DFT results

HSE gives Hf3NbRu2Zn2 (I4mm) a polycrystalline longitudinal sound velocity of 4.683 km s⁻¹, a transverse sound velocity v<sub>t</sub> of the polycrystalline aggregate of 2.443 km s⁻¹ and a Debye temperature from elastic constants of 316.4 K.
GGA-PBEsol gives barium strontium platinum iodide (BaSrPtI) (P2<sub>1</sub>/m) a polycrystalline longitudinal sound velocity of 2.721 km s⁻¹, a transverse sound velocity v<sub>t</sub> of the polycrystalline aggregate of 1.464 km s⁻¹ and a Debye temperature from elastic constants of 150.8 K.
PET-OMat-S (machine-learned potential) gives LiHfRhPb intermetallic (F-43m) a polycrystalline longitudinal sound velocity of 4.023 km s⁻¹, a transverse sound velocity v<sub>t</sub> of the polycrystalline aggregate of 2.150 km s⁻¹ and a Debye temperature from elastic constants of 275.7 K.
PET-MAD-S 1.6+D3(BJ) (machine-learned potential) gives sodium cadmium fluoride (NaCdF<sub>3</sub>) (Pm-3m) a polycrystalline longitudinal sound velocity of 4.986 km s⁻¹, a transverse sound velocity v<sub>t</sub> of the polycrystalline aggregate of 2.369 km s⁻¹ and a Debye temperature from elastic constants of 313.3 K.
GGA-PBEsol gives BaPt2CuAu2 (Cccm) a polycrystalline longitudinal sound velocity of 3.635 km s⁻¹, a transverse sound velocity v<sub>t</sub> of the polycrystalline aggregate of 1.793 km s⁻¹ and a Debye temperature from elastic constants of 223.3 K.
HSE predicts that Ba<sub>4</sub>Mg<sub>3</sub>Cd intermetallic (Im-3m) has a polycrystalline longitudinal sound velocity of 3.016 km s⁻¹, a transverse sound velocity v<sub>t</sub> of the polycrystalline aggregate of 1.869 km s⁻¹ and a Debye temperature from elastic constants of 177.2 K.
GGA-PBEsol predicts that titanium rhodium boride (TiRh<sub>3</sub>B) (Pm-3m) has a polycrystalline longitudinal sound velocity of 6.416 km s⁻¹, a transverse sound velocity v<sub>t</sub> of the polycrystalline aggregate of 3.391 km s⁻¹ and a Debye temperature from elastic constants of 479.5 K.
rigid-ion Morse (force field) gives Ba<sub>3</sub>GeO<sub>5</sub> (P-43m) a polycrystalline longitudinal sound velocity of 4.168 km s⁻¹, a transverse sound velocity v<sub>t</sub> of the polycrystalline aggregate of 2.202 km s⁻¹ and a Debye temperature from elastic constants of 270.4 K.